Q: What does G0W0@HSE06 give for TlCu2O4 in C2/c (start: HSE06)?
A: The band gap by G0W0 from HSE06 is 1.65 eV, the least direct gap within one spin by G0W0 from HSE06 is 1.89 eV, the splitting of the conduction edge between the spins by G0W0 from HSE06 is 0.00 eV and the splitting of the valence edge between the spins by G0W0 from HSE06 is 0.00 eV.

Task: estimate the G0W0@HSE06 result for triclinic MnV₃O₆ in #1 (start: HSE06).
Answer: band gap by G0W0 from HSE06 1.81 eV, least direct gap within one spin by G0W0 from HSE06 1.89 eV, splitting of the conduction edge between the spins by G0W0 from HSE06 0.44 eV and splitting of the valence edge between the spins by G0W0 from HSE06 0.98 eV

Q: What does G0W0@HSE06 give for VO in Pmmn (start: HSE06)?
A: The band gap by G0W0 from HSE06 is 3.32 eV, the least direct gap within one spin by G0W0 from HSE06 is 3.73 eV, the splitting of the conduction edge between the spins by G0W0 from HSE06 is 0.00 eV and the splitting of the valence edge between the spins by G0W0 from HSE06 is 0.00 eV.